Computed values

* monoclinic ordered Mg0.5Zn0.5Se0.25S0.75 [C2, #5]: DFT (PBEsol) minimum optical phonon frequency ω_min at the Γ point (imaginary modes negative) 87.15 cm⁻¹, mean electronic dielectric constant ε∞ 5.237, directionally averaged long-wavelength refractive index 2.288